First-principles data

orthorhombic HfTi2N4 (Cmcm, orthorhombic), hole carriers | HSE06 + SOC | (S²σ/τ)_max at room temperature 3.2 ×10¹⁰ W/(m K² s) | (S²σ/τ)_max at T = 600 K 12 ×10¹⁰ W/(m K² s) | (S²σ/τ)_max at T = 900 K 23 ×10¹⁰ W/(m K² s)
monoclinic Hg2ZnTe3 (Cc, monoclinic), conduction-band electrons | r2SCAN + SOC (remark: The undoped crystal's own electrons and holes change the coefficient by 10 μV/K or more up to 10¹⁸ per cm³ at 600 K and up to 10¹⁹ at 900 K, and the second set's often at heavier doping and lower temperature too. Those values hang on the gap, and on giving electrons and holes the same relaxation time. r2SCAN usually makes a gap too narrow. HSE06 gives these bands a gap of 0.38 eV) | (S²σ/τ)_max at room temperature 0.49 ×10¹⁰ W/(m K² s) | (S²σ/τ)_max at T = 600 K 1.7 ×10¹⁰ W/(m K² s) | (S²σ/τ)_max at T = 900 K 3.8 ×10¹⁰ W/(m K² s)
cubic ordered Hg0.25Cd0.75S (P-43m, cubic), hole carriers | r2SCAN + SOC (remark: The undoped crystal's own electrons and holes change the coefficient by 10 μV/K or more up to 10¹⁸ per cm³ at 900 K, and the second set's often at heavier doping and lower temperature too. Those values hang on the gap, and on giving electrons and holes the same relaxation time. r2SCAN usually makes a gap too narrow. HSE06 gives these bands a gap of 1.65 eV) | (S²σ/τ)_max at room temperature 16 ×10¹⁰ W/(m K² s) | (S²σ/τ)_max at T = 600 K 45 ×10¹⁰ W/(m K² s) | (S²σ/τ)_max at T = 900 K 78 ×10¹⁰ W/(m K² s)
hexagonal CaAs (P-62m, hexagonal), conduction-band electrons | HSE06 + SOC | peak thermoelectric power factor per relaxation time at room temperature for a thermopower magnitude of 100 μV/K or more 16 ×10¹⁰ W/(m K² s) | peak thermoelectric power factor per relaxation time at 600 K for a thermopower magnitude of 100 μV/K or more 51 ×10¹⁰ W/(m K² s)